First-principles data

Crystal & Symmetry & System & Method & Remark & Result \\
\hline
Sr4SbSe2 & Cmcm & - & r2SCAN+rVV10 & - & principal EFG component Vzz at the Sb site -14.0 ×10²¹ V/m²; asymmetry parameter of the electric field gradient at Sb 0.78; unsigned quadrupole coupling constant (QCC) of Sb 184 MHz; highest ν_NQR(Sb) 50.4 MHz; principal EFG component Vzz at the Se site 1.89 ×10²¹ V/m²; asymmetry parameter of the electric field gradient at Se 0.15 \\
HfCuAl & Imma & - & r²SCAN & - & density of electronic states at εF 0.55 per eV per atom \\
Bi₂CmTiNbO₉ & P2₁ & - & r²SCAN & - & occupation n_2p per O atom 4.9; occupied O 2p band center relative to the valence band maximum -2.85 eV \\
Sc₃Ni₂CuAl₃ & P6̄2m & - & r²SCAN & - & principal EFG component Vzz at the Sc site 1.81 ×10²¹ V/m²; asymmetry parameter of the electric field gradient at Sc 0.31; unsigned quadrupole coupling constant (QCC) of Sc 9.62 MHz; highest ν_NQR(Sc) 2.04 MHz; principal EFG component Vzz at the Ni site 7.31 ×10²¹ V/m²; asymmetry parameter of the electric field gradient at Ni 0.00 \\
ThNi2Sn2 & P4/nmm & (102) surface, no spin & r²SCAN & - & electron work function 4.00 eV \\
Zn₂SnSiP₄ & I4̄ & temperature: 300 & r2SCAN+rVV10 & - & lattice thermal conductivity along the c axis at room temperature (BTE, r2SCAN) 27.30 W m⁻¹ K⁻¹ \\
Ca₂PdGe₃ & P6/mmm & - & r²SCAN & - & plasma frequency ωp 3.4 eV; rms electron speed at EF 0.67 ×10⁶ m/s; logarithmic moment ωln of the Eliashberg function 14 meV; coupling-weighted RMS phonon energy 17 meV; λ⟨(ħω)²⟩ 80 meV²; phonon energy at 50% of the integrated e-ph coupling strength λ 11 meV \\
BaAlBO₄ & Cm & - & r²SCAN & signs depend on the cell's orientation & ionic contribution to the electro-optic coefficient r62 -3.62 pm/V; ionic contribution to the electro-optic coefficient r42 -2.75 pm/V; ionic contribution to the electro-optic coefficient r33 2.15 pm/V; ionic contribution to the electro-optic coefficient r11 1.48 pm/V; ionic contribution to the electro-optic coefficient r21 -1.80 pm/V; ionic contribution to the electro-optic coefficient r23 -1.42 pm/V \\
Ce₂PaNp₃P₆ & C2/m & - & r²SCAN & - & Pa–P nearest-neighbor distance 2.83 Å; Np–P nearest-neighbor distance 2.86 Å; Ce–P nearest-neighbor distance 2.92 Å \\
alpha-quartz GeO₂ & P3₁21 & aluminum at the germanium position paired with fluorine at the oxygen position & PBE0 & - & pair binding energy ((Al_{Ge}–F_{O})¹⁺ from Al_{Ge}⁰ + F_{O}¹⁺, isolated defects minus complex) 0.64 eV; pair binding energy ((Al_{Ge}–F_{O})⁰ from Al_{Ge}¹⁻ + F_{O}¹⁺, isolated defects minus complex) 1.53 eV \\
La₆As₅ & C2/m & - & r2SCAN+rVV10 & - & average volume per atom 31.5 Å^3/atom \\
TiVSnC & P3̄m1 & - & r²SCAN & - & unsigned quadrupole coupling constant (QCC) of V 1.86 MHz; highest ν_NQR(V) 0.400 MHz; principal EFG component Vzz at the Sn site -27.9 ×10²¹ V/m²; asymmetry parameter of the electric field gradient at Sn 0.00 \\
NdB₃O₆ (101̄) [C2/c] grown on Si (110) [Fd3̄m], coincidence cell 3 & - & - & r2SCAN+rVV10 with HSE06 band edges & 4f levels left out & valence band offset Ev(NdB₃O₆) − Ev(Si) -4.22 eV; conduction band offset Ec(NdB₃O₆) − Ec(Si) 2.12 eV \\
WSi₄C₅ & R3m & gallium at the silicon position (site 4 of 4), 1 in 16 & r2SCAN+SOC & doubtful: it includes the strain energy of another functional's geometry & ΔE_sub 1.67 eV \\
Pd4SbAs & Cmc21 & 121Sb Mössbauer spectrum & r²SCAN & - & Sb isomer shift δ (vs. InSb) 1.37 mm/s; quadrupolar coupling constant at the Sb nucleus -6.44 mm/s; principal EFG component Vzz at the Sb site 14.7 ×10²¹ V/m²; asymmetry parameter of the electric field gradient at Sb 0.15 \\
CaSb2F8 & C2/m & (110) surface, ending in F over F and Sb & r2SCAN+rVV10 & - & half the trace of the surface stress tensor (tensile positive) 0.1 N/m \\
ordered Mg₀.₄Cd₀.₆Se & I4̄m2 & hole transport & r2SCAN + SOC & - & thermoelectric power at 900 K and a carrier density of 1e+18 cm⁻³ 705 μV/K; thermoelectric power at 900 K and a carrier density of 1e+19 cm⁻³ 507 μV/K; thermoelectric power at 900 K and a carrier density of 1e+20 cm⁻³ 314 μV/K; thermoelectric power at 900 K and a carrier density of 1e+21 cm⁻³ 147 μV/K \\
La₅Mg₄Zn₄ & I4/m & - & r²SCAN & - & Mg–Zn nearest-neighbor distance 2.77 Å; La–Zn nearest-neighbor distance 3.12 Å \\
RaMgPH & P3m1 & +1% biaxial strain in the (0001) plane, other dimensions held & r²SCAN & without LO-TO splitting & ω_max(Γ) 1033 cm⁻¹ \\
Cs2BaCdBi2 & Pmc21 & - & r2SCAN+rVV10 & - & calculated lowest direct bandgap 0.31 eV; bandgap calculated with spin–orbit coupling (SOC) 0.00 eV \\
Y₂Au₃Zn₄Ga & P4̄m2 & - & r²SCAN & - & principal EFG component Vzz at the Y site 5.27 ×10²¹ V/m²; asymmetry parameter of the electric field gradient at Y 0.07; principal EFG component Vzz at the Ga site -4.13 ×10²¹ V/m²; asymmetry parameter of the electric field gradient at Ga 0.00; unsigned quadrupole coupling constant (QCC) of Ga 17.1 MHz; highest ν_NQR(Ga) 8.55 MHz \\
LiSi₂N₃ & Cc & (201)-oriented surface & r²SCAN & may be polar & specific surface energy 2.52 J/m2 \\
Sr₂YAuO₆ & Fm3̄m & - & optPBE-vdW & - & average volume per atom 14.5 Å^3/atom \\
CdPdF6 & R-3 & - & r²SCAN & - & average Bader volume of Cd 14.2 Å³; average Bader volume of Pd 10.3 Å³; average Bader volume of F 13.9 Å³ \\
C₁₀H₁₈CdN₄O₈ & C2/m & - & HSE06 & - & calculated E_gap 5.44 eV \\
BeCu₃Te₄ & P4̄3m & - & r²SCAN & - & average volume per atom 24.3 Å^3/atom \\
Cr₄RuIr₃ & I4/mmm & - & r²SCAN & - & plasma energy 4.96 eV; root-mean-square Fermi velocity 3.17 ×10⁵ m/s; ρλ 7.22 ×10⁻¹⁶ Ω m²; minimum unscreened plasma frequency 4.47 eV; maximum plasma frequency 5.18 eV; best-axis ρλ 6.76 ×10⁻¹⁶ Ω m² \\
Rb₅AuO & C2/c & - & r²SCAN & - & number of interstitial electrons per formula unit 0.32 \\
C4H5GdN2O7S & P21/c & - & r2SCAN+rVV10 & - & average QTAIM charge of Gd 2.30 e; average QTAIM charge of C 0.93 e; average QTAIM charge of O -1.36 e; average QTAIM charge of N -1.33 e; average QTAIM charge of H 0.42 e; average QTAIM charge of S 4.09 e \\
Mg₂Hg₃SeTe₄ & Immm & - & PET-OMat-S (machine-learned potential) & - & lowest optical-branch frequency at the BZ center (negative for an imaginary mode) -35.66 cm⁻¹ \\
HfFeCo₄ & F4̄3m & - & r²SCAN & - & average volume per atom 12.6 Å^3/atom \\
C₂₂H₂₄CuN₄O₄ & P1̄ & (111)-oriented surface, H termination above a half layer of H, a half layer of H and NH & r2SCAN+rVV10 & - & H surface-atom displacement along the outward normal, referenced to the slab center -0.16 Å \\